According to rev-vdW-DF2, Ge2SbBiTe5 in P3m1 has a unit cell volume (9 atoms) of 276.0 Å³.
At the HSE03 level, TiTa2W5 in Pm shows a unit cell volume of 130.3 Å³ and a number of atoms in the cell of 8.
At the AM05 level, TiNiAs in P6_3/mmc shows a unit cell volume (6 atoms) of 81.02 Å³.
At the r2SCAN level, OsSbTe in P2_1/c shows a unit cell volume of 269.8 Å³, a number of formula units Z of 4 and a volume per atom of 22.48 Å³.